Computed values

formula & symmetry & method & unit-cell volume [Å³] & number of atoms in the cell & volume per atom [Å³] \\
\hline
CoCl2 & P21/c & r2SCAN+rVV10 & 218.6 & 12 & 18.22 \\